Computed values

Compound & Symmetry & Method & Remark & Result \\
\hline
monoclinic InCdCsP2 & C2/m, No. 12 & r²SCAN & - & unit cell volume 620.3 Å³; number of atoms in the cell 20; volume per atom 31.01 Å³ \\
rhombohedral TiSrO2 & R3m, No. 160 & MACE-MPA-0 (machine-learned potential) & - & unit-cell volume (hexagonal axes, Z = 3) 201.0 Å³ \\
hexagonal IrC & P63/mmc, No. 194 & r²SCAN & - & cell volume V (4 atoms) 40.57 Å³ \\
C14 YOs2 & P63/mmc & r²SCAN & - & volume of the conventional unit cell (Z = 4) 214.6 Å³; volume per atom 17.88 Å³ \\
TmPO4 & I41/amd & PBEsol, at 300 K with vibrations, on the crystal relaxed again in that & - & volume of the unit cell (Z = 4) 276.5 Å³ \\
trigonal Zn2CdMgO4 & P3m1, No. 156 & r²SCAN & - & conventional cell volume 206.6 Å³; number of formula units Z 2; volume per atom 12.91 Å³ \\
tetragonal Al2NiS4 & P4122, No. 91 & r²SCAN & - & conventional cell volume (Z = 4) 488.6 Å³; volume per atom 17.45 Å³ \\
tetragonal Al6Ir4NbTa & I4/mmm, No. 139 & PET-OMat-S (machine-learned potential) & - & unit-cell volume 354.3 Å³; number of atoms in the cell 24; volume per atom 14.76 Å³ \\
rhombohedral TlFeC2O6 & R-3, No. 148 & r²SCAN+U & - & volume of the conventional unit cell (hexagonal axes, 30 atoms) 388.8 Å³ \\
rhombohedral Al2CaAs2 & R-3m, No. 166 & r²SCAN & - & cell volume (hexagonal axes) 349.1 Å³; number of atoms in the cell 15 \\
rhombohedral AlAgBa2 & R3m, No. 160 & PBEsol & - & conventional cell volume (hexagonal axes) 479.9 Å³; number of formula units Z 3 \\
tetragonal TlKTeCl6 & I-4m2, No. 119 & PET-OMat-S (machine-learned potential) & - & unit cell volume 559.8 Å³; number of formula units Z 2; volume per atom 31.10 Å³ \\
rhombohedral TiCuON & R3m, No. 160 & r²SCAN & - & volume of the conventional unit cell (hexagonal axes, Z = 3) 136.3 Å³ \\
triclinic NiMgSb2F16 & P-1, No. 2 & r²SCAN+rVV10 & - & unit cell volume (20 atoms) 261.6 Å³ \\
orthorhombic ReMo2TiS8 & Imm2, No. 44 & GFN1-xTB (tight binding) & doubtful: it relaxed to a cell whose proportions differ from the given one's by over 8% & conventional cell volume 409.5 Å³; number of atoms in the cell 24 \\
FeAg3 & Pm-3m & EAM (force field) & not the ground state & unit-cell volume 63.99 Å³; number of atoms in the cell 4; volume per atom 16.00 Å³ \\
trigonal BiLaS3 & P3m1, No. 156 & PBE & - & cell volume V 132.7 Å³; number of formula units Z 1 \\
orthorhombic GaIn4As5 & Imm2, No. 44 & PET-OMAD-S (machine-learned potential) & - & unit cell volume 542.0 Å³; number of formula units Z 2 \\
rhombohedral Zn3Cd2S3Se2 & R3m, No. 160 & PET-OMAD-S (machine-learned potential) & - & cell volume V (hexagonal axes) 679.1 Å³; number of formula units Z 3 \\
monoclinic Mo4InK5O16 & C2/c, No. 15 & r²SCAN & - & cell volume V 1696 Å³; number of atoms in the cell 104 \\
trigonal silicon carbide (SiC) & P3m1, No. 156 & LDA & - & volume of the conventional unit cell 61.56 Å³; number of formula units Z 3 \\
monoclinic Pd6Ca2Sb & C2/m, No. 12 & PBEsol & - & unit cell volume (Z = 2) 334.8 Å³; volume per atom 18.60 Å³ \\
orthorhombic tin telluride (SnTe) & Pnma, No. 62 & rVV10 & - & unit cell volume (8 atoms) 272.6 Å³ \\
orthorhombic MgLiAsO4 & Pnma, No. 62 & r²SCAN & - & unit cell volume (Z = 4) 301.6 Å³; volume per atom 10.77 Å³ \\